Calculated properties

Zn2CdO3 (Cc) | DFT-r2SCAN | E_g (r2SCAN, 300 K) 0.35 eV
CuAu-ordered InGaP2 (P-4m2) | DFT-r2SCAN | E_g (r2SCAN, 300 K) 1.21 eV; vs expt.: InGaP2 (phase not stated): band gap 1.8 eV